## monoclinic Ba4O3F2 (space group C2/m)
r2SCAN results
isochoric heat capacity (50 K): 71.1 J/(mol K)
isochoric heat capacity (100 K): 140.4 J/(mol K)
isochoric heat capacity (200 K): 193.5 J/(mol K)
isochoric heat capacity (298 K): 208.8 J/(mol K)
isochoric heat capacity (600 K): 220.5 J/(mol K)
isochoric heat capacity (1000 K): 223.2 J/(mol K)

## hexagonal Sc2Mn3Ni (space group P6_3/mmc)
r2SCAN results
energy above hull: 27 meV/atom
cohesive energy: 3.95 eV/atom
states at Fermi level: 0.82 per eV per atom
unenhanced Sommerfeld coefficient: 11.64 mJ/(mol K²)
density: 5.47 g/cm³

## monoclinic Ca3Si2As4 (space group C2/c)
r2SCAN results
vibrational entropy (50 K): 25.2 J/(mol K)
vibrational entropy (100 K): 90.0 J/(mol K)
vibrational entropy (200 K): 202.5 J/(mol K)
vibrational entropy (298 K): 280.8 J/(mol K)
vibrational entropy (600 K): 431.1 J/(mol K)
vibrational entropy (1000 K): 543.6 J/(mol K)

## TiRh6Al5 (space group Cmmm)
PBEsol+DMFT results
electronic heat capacity coefficient γ: 11.64 mJ/(mol K²)

## YNbGe (space group P4/nmm)
ab initio molecular dynamics (r²SCAN, at a learned potential's melting point) results
heat of fusion by ab initio dynamics: 129.9 kJ/mol
change of volume on melting: 7.5 %
volume of the crystal at the calculated melting point, by ab initio dynamics: 22.76 Å³ per atom
density of the melt at the calculated melting point, by ab initio dynamics: 5.76 g/cm³
mean diffusion coefficient of the melt's atoms at the calculated melting point, by ab initio dynamics: 2.0 10⁻⁵ cm²/s
density of states at the Fermi level of the melt at the calculated melting point, by ab initio dynamics: 0.82 per eV and atom

## orthorhombic La2RuSn4 (space group Amm2)
r2SCAN results
energy above hull: 42 meV/atom
cohesive energy: 4.52 eV/atom
states at Fermi level: 0.72 per eV per atom
unenhanced Sommerfeld coefficient: 11.90 mJ/(mol K²)
density: 7.49 g/cm³
formation energy with spin-orbit coupling: -0.642 eV/atom

## hexagonal Ru4Rh3 (space group P6_3/m)
PBEsol+DMFT results
electronic heat capacity coefficient γ: 15.820 mJ/(mol K²)

## hexagonal LaNi4Zn (space group P-6m2)
r2SCAN results
energy above hull: 18 meV/atom
cohesive energy: 4.29 eV/atom
states at Fermi level: 0.67 per eV per atom
unenhanced Sommerfeld coefficient: 9.54 mJ/(mol K²)
density: 8.36 g/cm³

## orthorhombic La2RhIn3 (space group Pmm2)
r2SCAN results
energy above hull: 83 meV/atom
cohesive energy: 4.09 eV/atom
states at Fermi level: 0.70 per eV per atom
unenhanced Sommerfeld coefficient: 9.90 mJ/(mol K²)
density: 7.45 g/cm³

## PdTiS2 (space group R-3m)
r2SCAN results
energy above hull: 103 meV/atom
cohesive energy: 4.73 eV/atom
states at Fermi level: 0.49 per eV per atom
unenhanced Sommerfeld coefficient: 4.64 mJ/(mol K²)
density: 4.95 g/cm³

## tetragonal ScRuCo2C (space group P4/mmm)
PBEsol+DMFT results
electronic heat capacity coefficient γ: 16.225 mJ/(mol K²)

## monoclinic Ca2Mg3Au2Al (space group Cm)
r2SCAN results
energy above hull: 17 meV/atom
cohesive energy: 3.01 eV/atom
states at Fermi level: 0.49 per eV per atom
unenhanced Sommerfeld coefficient: 9.36 mJ/(mol K²)
density: 5.21 g/cm³
formation energy with spin-orbit coupling: -0.563 eV/atom

## orthorhombic VPd (space group Pmma)
PBEsol+DMFT results
electronic heat capacity coefficient γ: 8.960 mJ/(mol K²)

## orthorhombic Y2Pd3Ge5 (space group Ibam)
r2SCAN results
energy above hull: 33 meV/atom
cohesive energy: 4.70 eV/atom
states at Fermi level: 0.31 per eV per atom
unenhanced Sommerfeld coefficient: 7.3 mJ/(mol K²)
density: 7.72 g/cm³

## CoWAs2 (space group P63/mmc)
PBEsol+DMFT results
electronic heat capacity coefficient γ: 6.448 mJ/(mol K²)

## hexagonal DyCdGa (space group P-62m)
r2SCAN results
energy above hull: 0.0 meV/atom
states at Fermi level: 0.12 per eV per atom
unenhanced Sommerfeld coefficient: 0.84 mJ/(mol K²)
density: 8.75 g/cm³